First-principles data

We ran r2SCAN on Y₆RuO₁₂ (R3̄) and found that its unit-cell volume (hexagonal axes) is 765.5 Å³ and its number of formula units Z is 3.
We ran rev-vdW-DF2 on Hf6P3Se4S2 (C2/m) and found that its unit cell volume (30 atoms) is 637.5 Å³.
When Sn₂GeSi (I2₁2₁2₁) is calculated with PBEsol, the unit-cell volume is 439.4 Å³ and the number of formula units Z is 4.
When Pb2TeS (P4/mmm) is calculated with r2SCAN, the cell volume V (4 atoms) is 124.5 Å³ and the volume per atom is 31.12 Å³.
When La16Cu15HgO15S16F (I-4) is calculated with HSE06, the unit cell volume is 2214 Å³ and the number of atoms in the cell is 128.
We ran vdW-DF2 on VNbO5 (Pmc21) (remark: doubtful: it relaxed to a cell whose proportions differ from the given one's by over 8%) and found that its unit-cell volume is 221.2 Å³ and its number of formula units Z is 2.
When GaAl₅P₆ (P4̄m2) is calculated with PET-OMat-S (machine-learned potential), the conventional cell volume (12 atoms) is 250.6 Å³ and the volume per atom is 20.88 Å³.
When graphite (C) (P6₃/mmc) is calculated with r2SCAN+rVV10, the conventional cell volume is 34.88 Å³, the number of atoms in the cell is 4 and the volume per atom is 8.720 Å³.
We ran PBEsol on HfTa3Si4 (Pmm2) and found that its unit cell volume (Z = 1) is 128.2 Å³ and its volume per atom is 16.03 Å³.
We ran OFR2 on Fe₂As (P4/nmm) and found that its unit cell volume (Z = 2) is 78.42 Å³.
We ran r2SCAN+U+rVV10 on KTlMnBr₄ (P2₁/m) and found that its volume of the conventional unit cell is 464.0 Å³ and its number of atoms in the cell is 14.
When α-Gd₂S₃ is calculated with r2SCAN+rVV10, the unit cell volume is 439.0 Å³ and the number of atoms in the cell is 20.
We ran PBE+U on Tl₅MnF₉ (Pmc2₁) and found that its cell volume (Z = 2) is 605.7 Å³ and its volume per atom is 20.19 Å³.
We ran r2SCAN on Al₂SiO (R3̄m) and found that its unit cell volume (hexagonal axes) is 222.0 Å³, its number of atoms in the cell is 12 and its volume per atom is 18.50 Å³.
When BaPt₂BAs (I4mm) is calculated with PBEsol, the unit-cell volume is 194.8 Å³ and the number of formula units Z is 2.
We ran MACE-MPA-0+D3(BJ) (machine-learned potential) on GeBiTe₃ (P3̄1m) and found that its cell volume V (10 atoms) is 323.7 Å³.